Calculated properties

At the r²SCAN level, ordered ZrGa0.75Al0.25 (Pmm2) shows a mean Bader basin volume (Zr) of 16.8 Å³, a mean Bader basin volume (Ga) of 23.1 Å³ and a mean Bader basin volume (Al) of 18.8 Å³.